Within r2SCAN+U, LiCuO2 in C2/c is found to have a cell volume of 873.6 Å³ and a number of formula units Z of 24.